According to r2SCAN, elpasolite Cs2NaBiF6 (111) (terminated by a half-occupied layer of Na, with CsF3 beneath) has a filled surface-state position with respect to the VB maximum of 0.12 eV and a mean in-plane tensile surface stress of -0.3 N/m.